Calculated properties

| formula | symmetry | functional | vertical energy gap from the conduction band edge to the next band up [eV] | minimum energy spacing between the highest and second-highest valence bands near the band edge [eV] | m_h* along the lightest direction [m₀] | m_h* along the heaviest direction [m₀] | abs(E_v↑ − E_v↓) [eV] | vertical energy spacing from the valence band edge to the next band below [eV] |
|---|---|---|---|---|---|---|---|---|
| ZnZrCl6 | P-31c | r2SCAN+rVV10 | 0.08 | 0.00 | 4.29 | 15.04 | 0.00 | 0.00 |